Computed values

We ran PET-MAD (a learned potential that was trained on r2SCAN), at its own relaxed structure and not DFT's on full-Heusler SnTiRu₂ and found that its unit cell volume is 244.3 Å³ and its number of formula units Z is 4.
When Ta4Ru5Ag (space group C2/m) is calculated with PET-MAD-S 1.6 (machine-learned potential), the unit cell volume is 313.9 Å³ and the number of atoms in the cell is 20.
When SnGe3 (space group P-4m2) is calculated with GFN1-xTB (tight binding), the unit cell volume is 104.3 Å³, the number of formula units Z is 1 and the volume per atom is 26.07 Å³.
We ran r2SCAN on Ta₃C₂N (space group P6₃/mmc, No. 194) and found that its volume of the conventional unit cell (Z = 2) is 131.9 Å³ and its volume per atom is 10.99 Å³.